Calculated properties

r2SCAN+rVV10 predicts that monoclinic NbTe2 in C2/m (at 600 K) has a median free path (heat carriers) of 17 nm, a median speed (heat carriers) of 1.8 km/s and a median lifetime (heat carriers) of 9.7 ps.

DFT (r2SCAN) predicts that triclinic Tb₂Cu(SO₄)₂(TeO₃)₂ in P1̄ (at 300 K) has a median free path (heat carriers) of 20 nm, a median speed (heat carriers) of 2.4 km/s and a median lifetime (heat carriers) of 7.7 ps.

r2SCAN+rVV10 gives cubic Zn₃BeTe₄ in P4̄3m (at 300 K) a median free path (heat carriers) of 280 nm, a median speed (heat carriers) of 2.1 km/s and a median lifetime (heat carriers) of 140 ps.

r2SCAN+rVV10 gives CrHf3Se8 in R-3m (at 600 K) a median free path (heat carriers) of 39 nm, a median speed (heat carriers) of 2.1 km/s and a median lifetime (heat carriers) of 15 ps.

DFT (r2SCAN) predicts that rhombohedral Mg₂Al₃CrS₈ in R3̄m (at 600 K) has a median free path (heat carriers) of 37 nm, a median speed (heat carriers) of 3.9 km/s and a median lifetime (heat carriers) of 7.4 ps.

DFT (r2SCAN) gives triclinic KEuMo₂O₈ in P1̄ (at 300 K) a median free path (heat carriers) of 9.4 nm, a median speed (heat carriers) of 2.0 km/s and a median lifetime (heat carriers) of 4.2 ps.

DFT (r2SCAN) gives tetragonal CuIn₃P₂S₂ in P4̄m2 (at 600 K) a median free path (heat carriers) of 67 nm, a median speed (heat carriers) of 2.4 km/s and a median lifetime (heat carriers) of 26 ps.

r2SCAN+rVV10 gives tetragonal Ga₂AlSb₃ in I4̄m2 (at 600 K) a median free path (heat carriers) of 440 nm, a median speed (heat carriers) of 2.4 km/s and a median lifetime (heat carriers) of 170 ps.